monoclinic B9O13Cl [P21, no. 4] by r2SCAN+rVV10, harmonic -> ratio of the frequencies just above and just below the lowest phonon gap in r2SCAN (1 for a gapless spectrum) 1, r2SCAN ZPE 130.6 meV atom⁻¹, vibrational entropy S_vib at 298 K (r2SCAN) 200 J/(mol K)
triclinic CoNiLi3O5 [P-1, no. 2], element: Li by PBEsol, harmonic, at constant volume -> harmonic lattice specific heat at 298 K computed with the PBEsol functional 181 J/(mol K)
A15 Mo3Ge [Pm-3n] by PBEsol -> αV/3 (300 K) 6.310 ppm/°C, Grüneisen γ(300 K) 1.867, CP(T = 300 K) 94.48 J/(mol K), third-law entropy at 298.15 K 113.76 J/(mol K)
rhombohedral sodium yttrium sulfide (NaYS2) [R-3m, no. 166] by PBEsol -> third-law entropy at 298.15 K 120.96 J/(mol K)